* HeHg₂SbF₆ (space group #2): r2SCAN+rVV10 unit cell volume (Z = 1) 163.6 Å³
* NbIO₄F₂ (space group #1): optB88-vdW unit cell volume 112.2 Å³, number of atoms in the cell 8
* ThNi₂Ge₂ (space group #129): SevenNet-0 (machine-learned potential) unit cell volume 169.2 Å³, number of formula units Z 2, volume per atom 16.92 Å³
* CdHgGeTe₄ (space group #5): HSE06 unit cell volume 496.5 Å³, number of atoms in the cell 14
* zhangpeishanite (BaFCl): PBEsol unit cell volume (Z = 2) 136.6 Å³
* MnHfN₂ (space group #13): r2SCAN unit cell volume 91.84 Å³, number of formula units Z 2, volume per atom 11.48 Å³
* Mg₃Sb₂O₈ (space group #166): HSE06 unit cell volume (hexagonal axes) 466.7 Å³, number of atoms in the cell 39
* Pb4Sn4Te5Se3 (space group Cm): r2SCAN+rVV10 unit cell volume 999.7 Å³, number of atoms in the cell 32
* α-MoO₃: r2SCAN+rVV10 unit cell volume 197.8 Å³, number of atoms in the cell 16
* RhCu3Ag2 (space group Amm2): PBEsol unit cell volume (12 atoms) 162.8 Å³, volume per atom 13.57 Å³
* Al2B3N5 (space group I-4m2): PBEsol unit cell volume 150.9 Å³, number of formula units Z 2
* CaPtLi₂ (space group #123): HSE06 unit cell volume 78.50 Å³, number of formula units Z 1, volume per atom 19.63 Å³